DFT results

[DFT-PBEsol] alpha-ZrSi (space group Pnma): conventional cell volume (8 atoms) = 138.3 Å³
[SCAN] tetragonal Ru-Pt compound RuPt (space group P4/mmm): unit cell volume (2 atoms) = 27.77 Å³